Calculated properties

At the DFT (PBEsol) level, orthorhombic ZnSnPAs (I2$_{1}$2$_{1}$2$_{1}$, orthorhombic) shows a conventional cell volume (16 atoms) of 377.5 Å³.